DFT results

## monoclinic AgZrSc in C2/m
r²SCAN results
ρ × λ (worst axis): 23.8 ×10⁻¹⁶ Ω m²

## Ta7Nb5 in Cmmm
r²SCAN results
λ_dip (reflectance): 570 nm
dip reflectivity R_dip: 43 %

## tetragonal Al2InTi3 in P4/mmm
r²SCAN results
real dielectric function ε_1(633 nm): 1.3
imaginary relative permittivity (2nk) at 633 nm: 17

## LiN3 in C2/m
r²SCAN results
highest phonon frequency ω_max: 2302 1/cm
highest zone-centre LO frequency: 2301 1/cm
phonon band center: 554 1/cm
θ_D (from mean phonon frequency): 1062 K
width of the largest phonon bandgap: 722 1/cm
ZPVE: 103.0 meV atom⁻¹

## orthorhombic ZrHfSi4 in Amm2
r²SCAN results
DOS(E_F): 0.21 per eV per atom

## monoclinic FeH3C4PO4 in Cc
r²SCAN+rVV10 shifted to the HSE06 gap results
refractive index extrapolated to infinite wavelength: 1.84
electronic contribution to the dielectric constant: 3.39
589 nm refractive index: 1.89
Δn (long-wavelength limit): 0.032
refractive-index anisotropy at 589 nm: 0.040
Abbe number: 25

## antiperovskite K3OI
r²SCAN results
rigidity modulus: 15 GPa
elastic modulus: 36 GPa

## CaZrWO6 in P-31c
r²SCAN + spin-orbit coupling results
energy separation of the spin-split valence bands: 0.00 meV
k-linear spin-splitting coefficient of the valence band: 0.00 eV Å
CB spin splitting: 0.00 meV
spin-splitting parameter α of the conduction band: 0.00 eV Å

## monoclinic CuPrS2 in P2_1/c
r²SCAN results
remark: 4f levels left out
theoretical direct gap E_g^dir: 1.36 eV

## orthorhombic SnNiCeH in Pnma
r²SCAN results
remark: metallic, and in good metals electrons carry most of the heat
bulk-to-shear modulus ratio: 1.71
longitudinal speed of sound: 4.24 km/s
shear-wave speed c_s: 2.43 km/s
mean sound velocity v_m: 2.70 km/s
θ_Debye: 313 K
κ_min: 0.77 W/(m·K)

## monoclinic MnCoKS3 in P2_1/m
r²SCAN results
ΔE_hull: 48 meV atom⁻¹
cohesive energy (E_coh): 3.88 eV/atom
mass density: 3.08 g/cc

## orthorhombic InSr11P9 in Iba2
r²SCAN+rVV10 results
ΔE_hull: 0.0 meV atom⁻¹
cohesive energy (E_coh): 3.93 eV/atom
mass density: 3.96 g/cc

## W3Ru in Pm-3n
r²SCAN results
smallest tungsten–tungsten separation d_min: 2.49 angstrom
nearest-neighbour W–Ru distance: 2.78 angstrom

## tetragonal PtCdBa in P4/nmm
WC results
theoretical energy band gap: 0.00 eV

## cubic NbScSr2O6 in Fm-3m
LAK results
orientationally averaged effective hole mass (harmonic average): 1.328 mₑ

## YCuS2(100) on a MgF2(110) substrate
r²SCAN+rVV10 with HSE06 band edges results
hole barrier from the film into the substrate: 5.31 eV
electron barrier from the substrate into the film: -1.67 eV

## Hg0.625Zn0.375S/Hg0.25Zn0.5Mg0.25S interface (substrate: ZnSe(001))
HSE06 + spin-orbit coupling results
electron barrier from the first layer into the second layer: 0.824 eV
hole barrier from the first layer into the second layer: 0.373 eV
theoretical band gap E_g of the first layer: 1.213 eV
theoretical band gap E_g of the second layer: 2.410 eV

## monoclinic PuInNa2Br8 in P2/m
HSE06 results
theoretical energy band gap: 2.91 eV

## tetragonal Sc2Ca2Si2O in I4/mmm
r²SCAN results
average volume of calcium atoms by Bader partitioning: 14.9 Å³
average volume of scandium atoms by Bader partitioning: 10.9 Å³
average volume of silicon atoms by Bader partitioning: 39.3 Å³
average volume of oxygen atoms by Bader partitioning: 12.9 Å³

## rhombohedral Co8Zr3Sc in R3m
r²SCAN results
saturation magnetic polarisation J_s: 0.54 T
DOS spin polarization at E_F: 1 %

## amorphous FeCoAlZr alloy (atomic ratio Fe:Co:Al:Zr = 45:28:15:12)
r²SCAN results
remark: a learned potential made the glass
ρ: 7.11 g/cc

## monoclinic ErCe2K3S6 in C2/m
r²SCAN+rVV10 results
remark: 4f levels left out
ΔE_hull: 7 meV atom⁻¹
mass density: 3.89 g/cc
total magnetization excluding the 4f moments of erbium: 2 μB per formula unit

## orthorhombic Ni5Fe in Pmmm, (110)-oriented surface, film thickness 6.0 Å
PBEsol results
theoretical energy band gap: 0.00 eV

## LaPdAu11 in C2/m
r²SCAN results
frequency-pressure slope of the highest phonon mode: 4.2 cm-1/GPa
−∂ln ν/∂ln V for the topmost phonon mode: 2.65
minimum mode Grüneisen parameter γ_min (ω ≥ 50 cm-1): 2.2
modulus of volume elasticity: 129 GPa

## GaTiV2O6 in R3
r²SCAN+U results
second-order elastic constant C11: 322 GPa
second-order elastic constant C12: 162 GPa
second-order elastic constant C13: 148 GPa
second-order elastic constant C33: 312 GPa
second-order elastic constant C44: 69.2 GPa
second-order elastic constant C14: 11.0 GPa

## LiPa2O5 in C2/c
r²SCAN results
enthalpy of formation: -3.52 eV/atom

## BaPdS2(010) on a Ca3AsN(110) substrate
r²SCAN+rVV10 with HSE06 band edges results
hole barrier from the film into the substrate: -0.982 eV
electron barrier from the substrate into the film: -1.41 eV

## GaAl3As4 in P-43m, Al vacancy, in the growth that favours it most
r²SCAN with HSE06 band edges results
remark: further charges may be stable
defect formation energy E^f for a mid-gap Fermi level: 2.96 eV

## monoclinic ThSe2Cl2 in C2/m
r²SCAN+rVV10 results
in-plane conduction-band effective mass: 0.47 mₑ
m*_DOS (electrons): 2.0 mₑ
300 K effective density of conduction-band states N_C: 7.1e+19 cm⁻³
CB1–CB2 separation: 0.77 eV
hole effective mass m_h*: 1.3 mₑ
effective mass of holes within the layers: 2.0 mₑ

## triclinic CsSeS in P-1
HSE06 results
theoretical energy band gap: 1.64 eV

## trigonal ZnMg2Tl3F9 in P-3m1
r²SCAN results
ΔE_hull: 1 meV atom⁻¹
cohesive energy (E_coh): 4.10 eV/atom
mass density: 7.25 g/cc
formation enthalpy with spin-orbit coupling: -2.789 eV/atom

## monoclinic La4NSeS2 in P2/m
r²SCAN results
reflectance at a wavelength of 450 nm: 16 %
reflectance at a wavelength of 550 nm: 8 %
reflectance at a wavelength of 633 nm: 36 %
reflectance at a wavelength of 650 nm: 43 %